{"formula": "BaFeBO4", "sg": "P63", "xc": "r²SCAN+U+rVV10", "conventional cell volume [Å³]": 185.5, "number of formula units Z": 2}
{"formula": "triclinic CsRbLi2GeO4", "sg": "P-1", "xc": "DFT (r2SCAN)", "conventional cell volume (18 atoms) [Å³]": 282.1}
{"formula": "orthorhombic cobalt germanide CoGe2", "sg": "Cmce", "xc": "DFT (r2SCAN)", "conventional cell volume (Z = 8) [Å³]": 338.8}
{"formula": "orthorhombic tantalum niobium silicide TaNbSi", "sg": "Fmmm", "xc": "HISS", "conventional cell volume [Å³]": 382.7, "number of formula units Z": 8}
{"formula": "tetragonal potassium zirconium tantalum nitride K2ZrTaN6", "sg": "I4/mmm", "xc": "r²SCAN+SOC", "conventional cell volume [Å³]": 300.5, "number of formula units Z": 2}
{"formula": "ilmenite NaBiO3", "xc": "r²SCANh", "conventional cell volume (hexagonal axes, Z = 6) [Å³]": 424.8, "volume per atom [Å³]": 14.16}
{"formula": "monoclinic Al2B2AsP3", "sg": "Pm", "xc": "hybrid DFT (HSE06)", "conventional cell volume [Å³]": 129.4, "number of formula units Z": 1}
{"formula": "tetragonal intermetallic Y2Zn2In", "sg": "P4/mbm", "xc": "DFT (r2SCAN)", "conventional cell volume [Å³]": 226.8, "number of atoms in the cell": 10}
{"formula": "hexagonal neodymium zinc germanide NdZn4Ge", "sg": "P-6m2", "xc": "DFT (r2SCAN)", "conventional cell volume [Å³]": 107.8, "number of formula units Z": 1}
{"formula": "Y3S4", "sg": "C2/m", "xc": "r²SCAN+rVV10", "conventional cell volume (56 atoms) [Å³]": 1323, "volume per atom [Å³]": 23.62}
{"formula": "tetragonal KCl2F8", "sg": "I422", "xc": "DFT (r2SCAN)", "conventional cell volume (22 atoms) [Å³]": 393.4, "volume per atom [Å³]": 17.88}
{"formula": "rhombohedral In5NAs3Sb", "sg": "R3m", "xc": "DFT (PBEsol)", "conventional cell volume (hexagonal axes) [Å³]": 798.3, "number of formula units Z": 3}
{"formula": "monoclinic potassium lanthanum cerium selenide K3La2CeSe6", "sg": "C2/m", "xc": "r²SCAN+rVV10", "conventional cell volume (24 atoms) [Å³]": 757.9, "volume per atom [Å³]": 31.58}
{"formula": "hexagonal calcium iron phosphide CaFeP", "sg": "P-6m2", "xc": "DFT (PBE)", "conventional cell volume (3 atoms) [Å³]": 55.20}
{"formula": "TlPb4SbO6", "sg": "Cmm2", "xc": "r²SCAN+rVV10", "conventional cell volume [Å³]": 470.2, "number of formula units Z": 2}
{"formula": "rhombohedral strontium tin sulfide SrSn3S4", "sg": "R3m", "xc": "r²SCAN+rVV10", "conventional cell volume (hexagonal axes) [Å³]": 635.5, "number of atoms in the cell": 24}
{"formula": "tetragonal Cd4SiGe3N8", "sg": "P-4", "xc": "PET-OMAD-S (machine-learned potential)", "conventional cell volume [Å³]": 202.8, "number of formula units Z": 1, "volume per atom [Å³]": 12.68}
{"formula": "cubic scandium iridium boride Sc2Ir6B", "sg": "Fm-3m", "xc": "DFT (PBEsol)", "conventional cell volume [Å³]": 506.5, "number of atoms in the cell": 36}
{"formula": "NaCaBi", "sg": "P4/nmm", "xc": "r²SCAN+rVV10", "conventional cell volume [Å³]": 214.4, "number of atoms in the cell": 6}
{"formula": "tetragonal intermetallic MnCo2Pd", "sg": "P4mm", "xc": "MACE-MPA-0 (machine-learned potential)", "conventional cell volume (4 atoms) [Å³]": 52.08}
{"formula": "monoclinic Ge3Si", "sg": "P21/m", "xc": "Tersoff (force field)", "conventional cell volume [Å³]": 175.5, "number of formula units Z": 2}
{"formula": "SrLa2YS4", "sg": "P2/m", "xc": "DFT (r2SCAN)", "conventional cell volume [Å³]": 197.4, "number of formula units Z": 1}
{"formula": "monoclinic titanium telluride Ti3Te4", "sg": "C2/m", "xc": "DFT (PBEsol)", "conventional cell volume (Z = 2) [Å³]": 321.6}
{"formula": "hexagonal Zr3IrCuNiAl3", "sg": "P-6", "xc": "DFT (r2SCAN)", "conventional cell volume [Å³]": 149.2, "number of formula units Z": 1}